Simulation summary

| compound | space group | system | functional | surface energy [J/m2] |
|---|---|---|---|---|
| CsNa2Bi(10-11) surface | P-3m1, trigonal | 8.9 Å slab | DFT-PBEsol | 0.28 |